Calculated properties

1. hexagonal carbon (0001) on top of SrN$_{2}$O$_{6}$ (111): r²SCAN+rVV10 shortest interatomic distance across the interface 3.07 Å, interface dipole Δ -0.36 eV
2. C3H8ClNO4 [P21/c]: r²SCAN+rVV10 principal EFG component V$_{zz}$ at the N site 1.79 ×10²¹ V/m², (V$_{xx}$ − V$_{yy}$)/V$_{zz}$ at the N site 0.37, abs(C$_{Q}$) for N 0.887 MHz, highest N NQR frequency 0.747 MHz, principal EFG component V$_{zz}$ at the Cl site -0.99 ×10²¹ V/m², (V$_{xx}$ − V$_{yy}$)/V$_{zz}$ at the Cl site 0.92
3. CdSiGeO5 [C2/c]: AM05+U theoretical energy gap 2.1 eV
4. As4 At1 K1 O6 [P6/mmm]: r²SCAN+rVV10 principal EFG component V$_{zz}$ at the K site 1.56 ×10²¹ V/m², (V$_{xx}$ − V$_{yy}$)/V$_{zz}$ at the K site 0.00, abs(C$_{Q}$) for K 2.27 MHz, highest K NQR frequency 1.14 MHz, principal EFG component V$_{zz}$ at the As site -24.0 ×10²¹ V/m², (V$_{xx}$ − V$_{yy}$)/V$_{zz}$ at the As site 0.00
5. C1 Li1 N1 S1 [Pnma], S-site Se (SeS), 1 in 16: HSE06 ΔE$_{sub}$ 0.5 eV
6. Y$_{2}$Co$_{3}$IrP$_{4}$ (yttrium cobalt iridium phosphide) [P$\bar{4}$m2]: r2SCAN G-modulus 95.2 GPa, Young's modulus 241 GPa, Poisson's ratio σ 0.27, crystal density 7.86 g/cc, bulk modulus −V(∂P/∂V) 171 GPa, A^U 0.06
7. MnIrSn [F-43m]: r2SCAN energy of cohesion 4.87 eV per atom
8. KSmS$_{2}$ (potassium samarium sulfide) [R$\bar{3}$m]: PBEsol+SOC net magnetic moment μ 1.2 μB/atom
9. VNiRhGa intermetallic [I$\bar{4}$m2]: r2SCAN lightness (L*) 80, CIE 1976 a* coordinate -1, colour coordinate b* -1, chroma C* 1
10. Ca$_{2}$Bi$_{2}$Se$_{5}$ (calcium bismuth selenide) [P$\bar{3}$m1], Se-site N (NSe), site 2d at 1/3 2/3 0.41, in the growth that favours it most: r²SCAN+rVV10 with HSE06 band edges (remark: further charges may be stable) defect formation energy at the valence band maximum (q = 0) 3.60 eV, defect formation energy at the valence band maximum (q = -1) 3.66 eV
11. CaNi$_{2}$O$_{4}$ (calcium nickel oxide) [C2/c]: r²SCAN+U and HSE06 high-frequency dielectric constant 5.72, ε$_{ionic}$ 9.20, real part of the refractive index 2.39, double refraction 0.283, sub-gap reflectivity R 0.168, α$_{el}$ 11.3 Å³ per formula unit
12. CsYPtTe$_{3}$ (cesium yttrium platinum telluride) [P2$_{1}$/m]: r²SCAN+rVV10 Y 4d partial density of states at the Fermi level per eV per Y atom 0.012, Pt 5d partial density of states at the Fermi level per eV per Pt atom 0.073, Te 5s partial density of states at the Fermi level per eV per Te atom 0.005, Te 5p partial density of states at the Fermi level per eV per Te atom 0.043
13. Sc$_{2}$AgAl$_{3}$ intermetallic [P$\bar{6}$m2]: r2SCAN reflectance at 450 nm 38 %, reflectance at 550 nm 51 %, reflectance at 633 nm 59 %, reflectance at 650 nm 59 %
14. Li$_{2}$Ni$_{3}$Zn$_{4}$ intermetallic [P$\bar{3}$m1]: r2SCAN bulk resistivity at room temperature 8 micro-ohm cm
15. Ca1 Ge1 Mg3 N4 [Cm], Mg-site Li (LiMg), site 2a at 0.79 0 0.15: r²SCAN with HSE06 band edges (remark: further charges may be stable) number of unpaired spins in charge state 0 1, number of unpaired spins in charge state -1 0.00
16. B1 I3 [P6$_{3}$/m]: r²SCAN+rVV10 energy above hull (E$_{hull}$) 0.0 meV atom⁻¹, cohesive energy (E$_{coh}$) 2.73 eV per atom, crystal density 4.28 g/cc, ΔE$_{f}$ with SOC -0.055 eV per atom [expt.: cohesive energy 2.38 eV per atom (heats of formation), density 3.96 g/cm³ (298 K), formation enthalpy -37 kJ/mol]